Simulation summary

* LaInO (P4/nmm): DFT (r2SCAN) unit cell volume (6 atoms) 143.0 Å³
* Ti2Cu2InGa (P-6m2): DFT-PBEsol unit cell volume 90.71 Å³, number of formula units Z 1
* Ba2GaSbO6 (Fm-3m): DFT (r2SCAN) unit cell volume (40 atoms) 523.6 Å³
* Ga$_{4}$AlN$_{5}$ (C2/m, monoclinic): MACE-MPA-0 (machine-learned potential) unit cell volume 189.0 Å³, number of atoms in the cell 20
* HfTa$_{3}$Mn$_{2}$Au$_{18}$ (I4mm, tetragonal): DFT-PBEsol unit cell volume 824.4 Å³, number of formula units Z 2, volume per atom 17.18 Å³
* K2Ga3 (I4/mmm): DFT (r2SCAN) unit cell volume 546.4 Å³, number of formula units Z 4
* YGa$_{3}$ (P6$_{3}$/mmc, hexagonal): DFT (r2SCAN) unit cell volume 153.6 Å³, number of formula units Z 2, volume per atom 19.20 Å³
* Mg$_{2}$P$_{2}$O$_{6}$·10H$_{2}$O (P$\bar{1}$, triclinic): r2SCAN+rVV10 unit cell volume (Z = 1) 353.6 Å³